DFT results

DFT (r2SCAN) run on orthorhombic bismuth tungstate [Pca2₁, orthorhombic] finished: EFG tensor eigenvalue V_zz for W = -38.8 ×10²¹ V/m², W-site field-gradient asymmetry parameter = 0.34
HSE06 + SOC run on Ba₂HfS₄ [I4/mmm, tetragonal], electrons in the conduction band finished: peak relaxation-time-normalized power factor at room temperature = 7.4 ×10¹⁰ W/(m K² s), peak relaxation-time-normalized power factor at 600 K = 14 ×10¹⁰ W/(m K² s), peak relaxation-time-normalized power factor at 900 K = 21 ×10¹⁰ W/(m K² s)
DFT (r2SCAN) run on Hf₆Rh₇Al₁₆(111) slab [Fm3̄m, cubic], top layer 3 Hf, then 3 Al finished: WF = 3.96 eV
r2SCAN+rVV10 run on CaNi4Zn [P-6m2] finished: shear modulus μ = 65 GPa, elastic modulus (E) = 167 GPa
r2SCAN+SOC run on Al₅N₂P₂Sb [R3m, rhombohedral] (remark: doubtful) finished: density of states within about 0.2 eV of the Fermi energy = 0.173 states/eV per atom
r2SCAN + SOC run on WMoTe₄ [P6̄m2, hexagonal] finished: conduction-band spin splitting = 69 meV
DFT (r2SCAN) run on Sc₂CoCu [P4/mmm, tetragonal] finished: total magnetic moment per atom = 0.00 μB per atom
DFT (r2SCAN) run on Li₁₄Mn₂O₉ [P3̄, trigonal] finished: highest spin moment of any atom = 3.974 Bohr magnetons
r2SCAN+rVV10 run on Ca₂Sn₂As₃ [C2/m, monoclinic] finished: mean Bader charge on calcium atoms = 1.46 e, mean Bader charge on tin atoms = 0.43 e, mean Bader charge on arsenic atoms = -1.26 e
DFT (r2SCAN) run on Ag₁₂In₃Sn [P4/mmm, tetragonal] finished: formation energy per atom = -0.02 eV per atom
hybrid DFT (HSE06) run on C₈H₁₈N₂O₄ [C2/m, monoclinic] finished: calculated smallest direct gap = 6.84 eV, bandgap calculated with spin–orbit coupling (SOC) = 6.74 eV
r2SCAN shifted to the HSE06 gap + SOC run on CaSbO2At [Cmcm] finished: lowest photon energy with direct absorption coefficient α_dir ≥ 1 μm⁻¹ = 2.92 eV, calculated onset–gap separation (E_onset − E_gap) = 0.26 eV, lowest photon energy with direct absorption coefficient α_dir ≥ 10 μm⁻¹ = 3.44 eV, direct contribution to the absorption coefficient at 589 nm = 0.00 per μm, theoretical maximum power conversion efficiency of a 0.5 μm thick solar cell from direct absorption = 5.0 %
r2SCAN + SOC run on LiAlSi [F4̄3m, cubic] (remark: The undoped crystal's own electrons and holes change the coefficient by 10 μV/K or more up to 10¹⁹ per cm³ at 600 K and up to 10²⁰ at 900 K, and the second set's often at heavier doping and lower temperature too. Those values hang on the gap, and on giving electrons and holes the same relaxation time. r2SCAN usually makes a gap too narrow. HSE06 gives these bands a gap of 0.47 eV) finished: σ/τ (undoped, 300 K) = 0.010 ×10¹⁸ per Ω m s, σ/τ (undoped, 600 K) = 0.55 ×10¹⁸ per Ω m s, σ/τ (undoped, 900 K) = 2.6 ×10¹⁸ per Ω m s
r2SCAN+D3(BJ) run on Cr₂CP₂ [R3̄m, rhombohedral] finished: lowest ω_opt(Γ) (< 0 if imaginary) = 163.8 cm⁻¹
r2SCAN+U and HSE06 run on InGaVF₆ [P312, trigonal] finished: k²_max (thickness-shear mode) = 0.3 %, maximum clamped-film piezoelectric constant e_31,f = 0.10 C m⁻², maximum piezoelectric energy-harvesting figure of merit (FOM) = 0.13 GPa
DFT (r2SCAN) run on Zr6FeAl2H10 [P-62c] finished: volume per atom = 10.7 Å3/atom
hybrid DFT (HSE06) run on NiPdS₂ [P4̄m2, tetragonal] finished: calculated smallest direct gap = 1.44 eV, bandgap calculated with spin–orbit coupling (SOC) = 1.33 eV, calculated minimum direct band gap with spin-orbit coupling = 1.40 eV
DFT (r2SCAN) run on Mg₆AgZn₂ [P3̄m1, trigonal] finished: bare Drude plasma energy = 6.76 eV, minimum Drude plasma frequency over polarization directions = 6.24 eV, lowest plasmon excitation energy = 11.06 eV, localised surface plasmon Q factor (−ε_1/ε_2) for 633 nm light = 1.7, solar absorptance of an opaque sample = 15 %, T_lum (film thickness 10 nm) = 18 %
DFT (r2SCAN) run on Zr2RuPtBi2 [I-42d], at 600 K finished: median mean free path (MFP) of heat-conducting phonons = 38 nm, median v_g of heat-carrying phonons = 2.1 km s⁻¹, median lifetime of heat-carrying phonons = 16 ps
DFT (r2SCAN) run on TaNb₂In [Cmmm, orthorhombic] finished: elastic stiffness constant C11 = 221 GPa, elastic stiffness constant C12 = 157 GPa, elastic stiffness constant C13 = 112 GPa, elastic stiffness constant C22 = 205 GPa, elastic stiffness constant C23 = 102 GPa, elastic stiffness constant C33 = 248 GPa
r2SCAN+rVV10 with HSE06 band edges run on AgMg₂InTe₄ [I4̄2m, tetragonal], Mg_Ag defect (remark: further charges may be stable) finished: number of unpaired electrons per defect of charge +1 = 0.00, number of unpaired electrons per defect of charge 0 = 1
DFT (r2SCAN) run on RuIrO₃ [Pm, monoclinic] finished: site magnetic moment (max.) = 0.66 Bohr magnetons, volume magnetization μ_0M = 0.05 T, Fermi-level spin polarization magnitude = 0.00 %
r2SCAN+rVV10 run on Rb6TeI2Br2 [C2/m] finished: EFG tensor eigenvalue V_zz for Br = 1.42 ×10²¹ V/m², Br-site field-gradient asymmetry parameter = 0.46, size of the Br NMR quadrupolar coupling C_Q = 10.6 MHz, highest ν_NQR(Br) = 5.49 MHz
DFT (r2SCAN) run on C15 ScCo₂ finished: real part of the dielectric function at 633 nm = -7.0, imaginary part of the dielectric constant at a wavelength of 633 nm = 22
r2SCAN+rVV10 run on tin monoselenide (SnSe) [R3m, rhombohedral] finished: mean Sn Bader volume = 23.8 Å³, mean Se Bader volume = 30.2 Å³
DFT (r2SCAN) run on HfTa₂W₄ [P1, triclinic] finished: volume per atom = 17.5 Å3/atom
r2SCAN+U run on SrGa3Cr9O19 [P63/mmc] finished: conduction-band effective mass = 2.40 m₀
DFT (r2SCAN) run on CaPdIn(001) slab [Pnma, orthorhombic], top layer Ca, then Pd finished: surface relaxation Δz of the outer Ca atoms (relative to the slab center, outward positive) = -0.07 Å
HSE06 + SOC run on ilmenite CdSnO3 [R-3], holes finished: Seebeck coefficient at 900 K and a carrier concentration of 1e+18 cm⁻³ = 923 μV/K, Seebeck coefficient at 900 K and a carrier concentration of 1e+19 cm⁻³ = 725 μV/K, Seebeck coefficient at 900 K and a carrier concentration of 1e+20 cm⁻³ = 527 μV/K, Seebeck coefficient at 900 K and a carrier concentration of 1e+21 cm⁻³ = 329 μV/K
r2SCAN+rVV10 with HSE06 band edges run on SrGd₂O₄(100)/Y₂Ge₂O₇(100) heterointerface (remark: 4f levels left out) finished: hole barrier from SrGd₂O₄ into Y₂Ge₂O₇ = 2.30 eV, electron barrier from Y₂Ge₂O₇ into SrGd₂O₄ = 1.56 eV
r2SCAN+rVV10 run on SrRuO₃(010) on a PrSF(001) substrate (remark: this method failed a lab check: work of separation) finished: work of separation per unit area = 1.99 J m-2
revTPSS run on ZrO2 [Pca21], +1.5% biaxial strain in the (010) plane finished: hole effective mass (harmonic mean over directions) = 2.157 m₀